DFT results

At the DFT (r2SCAN) level, CaNbSbO6 [#163] (at 300 K) shows a median free path of the heat carriers of 29 nm, a median heat-carrier speed of 3.0 km s⁻¹ and a median heat-carrier lifetime of 9.8 ps.

According to DFT (r2SCAN), Mg2Si2AsP3 [C2] (at 300 K) has a median free path of the heat carriers of 190 nm, a median heat-carrier speed of 3.6 km s⁻¹ and a median heat-carrier lifetime of 47 ps.

According to DFT (r2SCAN), BaMn2AsP [#107] (at 600 K) has a median free path of the heat carriers of 9.6 nm, a median heat-carrier speed of 1.9 km s⁻¹ and a median heat-carrier lifetime of 5.0 ps.

According to DFT (r2SCAN), tetragonal Ba2YCu3O6 [#123] (at 300 K) has a median free path of the heat carriers of 9.6 nm, a median heat-carrier speed of 2.4 km s⁻¹ and a median heat-carrier lifetime of 5.5 ps.